Al4 Ga2 In1 P7 (space group Imm2) / r2SCAN / cell length a 3.904 angstrom / cell parameter along the b axis 3.907 angstrom / unit-cell parameter c 38.74 angstrom / calculated density 3.254 g cm⁻³ / mean nearest-neighbour distance 2.381 angstrom
Bi1 La4 Mg4 O2 P3 (space group Amm2) / optPBE-vdW / density of states N(E) averaged over approximately E_F ± 0.4 eV 0.491 states/eV per atom
Bi2 Er1 I1 O4 (space group P4/mmm) / r2SCAN / effective mass of holes in the a–b plane 0.49 m_0
Y2Pt2Sn (space group P4/mbm), (100) surface, 7.6 Å film / HSE06 (remark: doubtful: it includes the strain energy of another functional's geometry) / surface energy γ 1.43 J/m2